r²SCAN+rVV10 run on In(101) on Al-ended Ti3AlC2(0001) (312 MAX structure) finished: W_sep = 1.56 J/m^2, interfacial work of adhesion (bounded above by 2γ of the metal) = 1.03 J/m^2, Young contact angle θY = 0 deg, interfacial separation = 2.56 Å
r²SCAN+rVV10 run on spinel ZnCr2O4(111)/hexagonal Ba4Ta2O9(0001) junction finished: W_sep = 1.33 J/m^2, minimum distance across the interface d_min = 1.95 Å, interface dipole potential = 2.90 eV
r²SCAN+rVV10 run on Ag(111) on MoN(10−11) (δ-MoN type) finished: W_sep = 2.15 J/m^2, interfacial work of adhesion (bounded above by 2γ of the metal) = 2.15 J/m^2, Young contact angle θY = 43 deg, interfacial separation = 2.16 Å
r²SCAN+rVV10 run on C15 YNi2(111)/tetragonal BaO2(110) junction (remark: this method failed a lab check: work of separation) finished: W_sep = 4.14 J/m^2
r²SCAN+rVV10 run on hexagonal AuSn(10-11)/α-MoB(001) junction finished: W_sep = 2.24 J/m^2, minimum distance across the interface d_min = 2.46 Å, Φ(film) − Φ(substrate) = -0.30 eV
r²SCAN+rVV10 run on Fm-3m RbF(100) on Pmn21 AgCu2PS4(010) finished: W_sep = 0.257 J/m^2, minimum distance across the interface d_min = 2.07 Å, interface dipole potential = -1.85 eV
r²SCAN+rVV10 run on fcc Pt(111)/orthorhombic Sr2PdO3(001) junction, coincidence cell 2 (remark: this method failed a lab check: work of separation) finished: W_sep = 1.05 J/m^2
r²SCAN+rVV10 run on rhombohedral CaCN2(01-12)/cubic PbS(110) junction finished: W_sep = 0.418 J/m^2, minimum distance across the interface d_min = 2.59 Å, interface dipole potential = -0.246 eV
r²SCAN+rVV10 run on Pm-3n Mo3Si(111) on P63/mmc Mg(0001) finished: W_sep = 2.60 J/m^2, minimum distance across the interface d_min = 2.72 Å, Φ(film) − Φ(substrate) = 0.208 eV
r²SCAN+rVV10 run on tetragonal Y2Ge2O7(100)/zircon-type ZrSiO4(100) junction finished: W_sep = 1.36 J/m^2, minimum distance across the interface d_min = 1.97 Å, interface dipole potential = -0.28 eV
r²SCAN+rVV10 run on tetragonal TiAl(110)/cubic Li2S(111) junction (remark: this method failed a lab check: work of separation) finished: W_sep = 0.516 J/m^2
r²SCAN+rVV10 run on P42/mnm TaO2(100) on Fm-3m LuS(100) finished: W_sep = 1.50 J/m^2, minimum distance across the interface d_min = 2.09 Å, Φ(film) − Φ(substrate) = 2.35 eV